Calculated properties

Y4ON (001) (space group #11) | PET-MAD, on structures that it relaxed and DFT didn't (remark: on the first side of (001), next to Y) | energy barrier for NH3(ads) dissociation from a machine learning force field (MLFF), with structures optimised by the same model: 0.66 eV | MLIP transition-state energy for NH3 dissociation on MLIP-relaxed structures: -0.36 eV | dissociative adsorption energy of NH3 with fragments on neighboring sites, relaxed and evaluated with a machine-learned potential: -2.88 eV
VLiO2F2 (space group #11) | DFT (r2SCAN) | m_e*[010]: 0.71 m_0 | effective electron mass at 2° to the a direction: 12 m_0
ordered Ag2Te0.5Se2.5 (space group #87) | DFT (r2SCAN) | resistivity–mean free path product along the worst axis: 22.8 ×10⁻¹⁶ Ω m²
MnNi12Ge3 (space group P4/mmm) | DFT (r2SCAN) | saturation magnetization: 0.47 T | spin polarization ratio at the Fermi level: -54 %
Rh2HfY (space group #123) | DFT (r2SCAN) | reflectivity at 450 nm: 34 % | reflectivity at 550 nm: 38 % | reflectivity at 633 nm: 51 % | reflectivity at 650 nm: 53 %
WO2Cl2 (space group #26), missing Cl atom (V_Cl) | hybrid DFT (HSE06) (remark: further charges may be stable) | (+1/0) defect level above the top of the valence band: 2.59 eV | (+1/0) defect level below the bottom of the conduction band: 0.61 eV
La8As4P3S (space group #166) | r2SCAN+rVV10 | nearest-neighbour La–P distance: 3.02 Å | nearest-neighbour La–As distance: 3.04 Å | nearest-neighbour La–S distance: 3.05 Å
TaTiN (space group #129) | DFT-PBEsol | B_0: 250 GPa
InxAl1−xN (x = 0.125)/AlxGa1−xN (x = 0.1875) heterostructure, coherently strained to (0001)-oriented AlN | HSE06 + spin-orbit coupling (remark: this method failed a lab check: barrier for holes) | barrier height for holes going from In0.125Al0.875N to Al0.1875Ga0.8125N: -0.407 eV
ZrCdCl6 (space group #162) | r2SCAN+rVV10 | occupation n_4d per Cd atom: 10 | VBM-referenced center of mass of the occupied Cd 4d partial DOS: -6.75 eV | occupation n_4d per Zr atom: 2.4 | occupation n_3p per Cl atom: 5.4 | VBM-referenced center of mass of the occupied Cl 3p partial DOS: -1.47 eV
CaLa2ZrO6 (space group P21/c), (010) surface, 6.0 Å film | DFT (LDA) | surface ionisation energy: 5.39 eV
AlRu4Sc3 (space group #47) | DFT (r2SCAN) | V/N: 15.5 Å^3/atom
C10H6Cl2AuI4N2 (space group #2) | vdW-DF3-opt1 | calculated bandgap: 0.00 eV
B1 RbCl, after r2SCAN+rVV10 structural relaxation | G0W0@r2SCAN, plus r2SCAN's shift by spin-orbit coupling | calculated bandgap: 8.28 eV [experimental value: band gap = 8.3 eV]
Pt3BaAs3 (space group #223) | DFT (r2SCAN) | Fermi-level DOS including spin-orbit effects: 0.66 per eV per atom
YF3 (space group #62), Mo_i migration, orthorhombic, doubly positive, unpaired electrons: 2 | DFT (r2SCAN) | energy barrier for migration along [0 1 0]: 1.90 eV | activation barrier for 3D migration (upper bound): 2.32 eV
C13H21NO2 (space group #2) | r2SCAN+rVV10 | occupation n_2p per C atom: 2.9 | VBM-referenced center of mass of the occupied C 2p partial DOS: -4.21 eV | occupation n_1s per H atom: 0.7 | VBM-referenced center of mass of the occupied H 1s partial DOS: -5.01 eV | occupation n_2p per O atom: 4.7 | VBM-referenced center of mass of the occupied O 2p partial DOS: -2.44 eV
GaIr5Mg2B2 (space group #127) | DFT (r2SCAN) | nearest-neighbour Ir–B distance: 2.16 Å | nearest-neighbour Ir–Ga distance: 2.58 Å | nearest-neighbour Mg–B distance: 2.63 Å
SrTe2F10 (space group C2/c), F vacancy, site 8f at 0.06 0.25 0.55, in the growth that favours it most | r2SCAN+rVV10 with HSE06 band edges (remark: further charges may be stable) | defect formation energy ΔH_D,q (q = +1, E_F = E_V): -2.36 eV
CoCrCaP2 (space group #119) | DFT (r2SCAN) | occupation n_3d per Cr atom: 5.3 | occupied Cr 3d band center relative to the Fermi level: -2.50 eV | occupation n_3d per Co atom: 8.0 | occupied Co 3d band center relative to the Fermi level: -2.01 eV | occupation n_3p per P atom: 4.0 | occupied P 3p band center relative to the Fermi level: -4.28 eV
Fm-3m BaSe(100) on Pbcn AlTaO4(010) | r2SCAN+rVV10 with HSE06 band edges | barrier height for holes going from BaSe to AlTaO4: 1.98 eV | barrier height for electrons going from AlTaO4 to BaSe: -0.34 eV
wurtzite GaN (space group P63mc), In on Ga's site next to interstitial Li | hybrid DFT (HSE06) | total magnetic moment in charge state +1: 0 Bohr magnetons
Cu6Pt3Pd (space group #11) | DFT (r2SCAN) | calculated bandgap: 0.00 eV
WNiCaSrO6 (space group #7) | r2SCAN+U shifted to the HSE06 gap | static refractive index n(0): 2.13 | high-frequency dielectric constant ε_∞: 4.54 | optical constant n at 589 nm: 2.20 | static electronic birefringence: 0.009 | Δn(589 nm): 0.009 | Abbe's number: 24
Sr2SiS8O28 (space group #14) | r2SCAN + spin-orbit coupling | spin-splitting energy ΔE (VB): 0.00 meV | valence-band spin-splitting coefficient α: 0.00 eV Å | spin splitting of the conduction band: 0.00 meV | linear spin-splitting coefficient of the conduction band: 0.00 eV Å
GaPdY2 (space group #11) | DFT (r2SCAN) | unscreened Drude ħω_p: 2.89 eV | smallest principal Drude plasma energy ħω_p: 2.38 eV | lowest volume plasmon energy E_p: 12.82 eV | plasmonic FOM (−Re ε/Im ε) at 633 nm: 0.51 | α_s (opaque sample): 41 % | light transmittance τ_v of a 10 nm layer: 38 %
Ta4NbRu5 (space group P4/mmm) | DFT (r2SCAN) | reflectivity at 450 nm: 55 % | reflectivity at 550 nm: 53 % | reflectivity at 633 nm: 51 % | reflectivity at 650 nm: 51 %
BeHg3S4 (space group #121) | hybrid DFT (HSE06) | calculated bandgap: 1.38 eV
Cr4WV (space group #51) | DFT (r2SCAN) (remark: doubtful: it includes the strain energy of another functional's geometry) | formation energy from the elements: 0.25 eV/atom
RhCs3O3 (space group #63) | r2SCAN+rVV10 | average Bader charge of Cs: 0.81 e | average Bader charge of Rh: 0.87 e | average Bader charge of O: -1.10 e
TaHf2Te6 (space group #12) | r2SCAN+rVV10 | formation energy from the elements: -0.75 eV/atom
orthorhombic Zr3N4, electrons | HSE06 + spin-orbit coupling | thermoelectric power at 300 K and a carrier density of 1e+18 cm⁻³: -652 μV K⁻¹ | thermoelectric power at 300 K and a carrier density of 1e+19 cm⁻³: -453 μV K⁻¹ | thermoelectric power at 300 K and a carrier density of 1e+20 cm⁻³: -255 μV K⁻¹ | thermoelectric power at 300 K and a carrier density of 1e+21 cm⁻³: -58 μV K⁻¹